First-principles data

r2SCAN meta-GGA predicts that FeMnB [Ima2, #46] has a unit cell volume (12 atoms) of 113.0 Å³. PET-OMAD-S (machine-learned potential) predicts that GeSiN2O [P2_1, #4] has a cell volume V of 128.9 Å³ and a number of atoms in the cell of 10. r2SCAN+rVV10 predicts that LiYS2 [R-3m] has a unit cell volume (hexagonal axes, 12 atoms) of 241.6 Å³. PBE+D3(BJ) predicts that BiSbSeTe2 [C2/m, #12] has a cell volume V (Z = 4) of 611.7 Å³. r2SCAN+rVV10 gives Cs4Mg7Sb14 [P23] a cell volume (Z = 2) of 1748 Å³ and a volume per atom of 34.96 Å³. PET-MAD-S 1.6 (machine-learned potential) predicts that VNbY2O8 [I-4m2, #119] has a cell volume of 334.8 Å³ and a number of atoms in the cell of 24. PET-MAD-S 1.6 (machine-learned potential) gives ZrHfC2 [R-3m, #166] a unit cell volume (hexagonal axes) of 154.0 Å³ and a number of atoms in the cell of 12. DFT-LDA gives NiBr2 [Pa-3, #205] (remark: not the ground state; doubtful) a cell volume V of 217.5 Å³ and a number of formula units Z of 4. r2SCAN meta-GGA gives PbTaSe2 [P-6m2, #187] a cell volume (Z = 1) of 98.09 Å³. r2SCAN meta-GGA predicts that IrFeHf [Imma, #74] has a cell volume of 187.6 Å³ and a number of formula units Z of 4. PBE+D3(BJ) gives In4P2AsSb [P-42m, #111] a volume of the unit cell of 232.4 Å³ and a number of atoms in the cell of 8. DFT-LDA predicts that Cu2B2STeSe2 [C2, #5] has a cell volume of 266.0 Å³ and a number of formula units Z of 2.